Computed values

[r²SCAN shifted to the HSE06 gap] La2MgN2Cl2 (I4/mmm, #139): refractive index at long wavelengths = 2.32, electronic permittivity = 5.38, refractive index at 589 nm = 2.45, birefringence at long wavelengths = 0.077, birefringence at 589 nm = 0.073, onset of direct absorption at 1 per μm = 2.71 eV
[r²SCAN] a-SiO2/largely crystalline HfO2 with a dipole layer of mixed oxide, 75% V plus 25% Nb (remark: a learned potential made the glass): threshold shift = -0.271 V, added thickness = 3.616 Å, energy per cation from its crystalline oxide = -0.170 eV